| formula | space group | theory | magnetic moment [μB/formula unit] |
|---|---|---|---|
| SnMnCo2 | Fm-3m | r2SCAN | 5.21 |
| B2SO6 | Ibam | r²SCAN+rVV10 | 0.00 |